Crystal & Symmetry & System & Theory & Result \\
\hline
Zr$_{10}$CoSb$_5$ & I422 & - & r2SCAN & mean Bader basin volume (Zr) 17.7 Å³; mean Bader basin volume (Co) 20.1 Å³; mean Bader basin volume (Sb) 29.8 Å³ \\
RbCrCl3 & P-1 & - & r2SCAN+U+rVV10 and HSE06 & strongest infrared line 311 cm-1; strongest infrared line's intensity 122 km/mol; total infrared intensity 532 km/mol; highest polar longitudinal frequency 341 cm-1 \\
Ba2Zn3Al2 & C2/m & - & r2SCAN & wavelength (dip in reflectance) 410 nm; reflectance (dip in reflectance) 52 % \\
ZnN$_6$ & P2$_1$/c & - & PET-OMAD-S+D3(BJ) (machine-learned potential) & volume 13.3 Å³/atom \\
V(110) on a polar orthorhombic hafnia-type ZrO$_2$(100) substrate & - & - & r2SCAN+rVV10 with HSE06 band edges & electron barrier 1.11 eV \\
Pd$_5$Al$_3$ & Cmmm & - & PET-OMat-S (machine-learned potential) & shear modulus (Hill average) 62.99 GPa; Young's modulus (Hill average) 166.5 GPa; highest zone-centre vibration of the computed cell 363.2 cm⁻¹; Poisson's ratio (Hill average) 0.322; longitudinal speed of sound in a polycrystal 5.258 km/s; transverse speed of sound in a polycrystal 2.695 km/s \\
BaAg2SnGe & P4/nmm & - & r2SCAN & interband ε2 (0.5 eV) 38; interband ε2 (0.75 eV) 28; interband ε2 (1 eV) 26; interband ε2 (1.25 eV) 19; interband ε2 (1.5 eV) 10; interband ε2 (2 eV) 7.2 \\
Ba4ZrSe6 & R-3c & at 300 K & r2SCAN+rVV10 & median free path (heat carriers) 20 nm; median speed (heat carriers) 1.9 km/s; median lifetime (heat carriers) 9.3 ps \\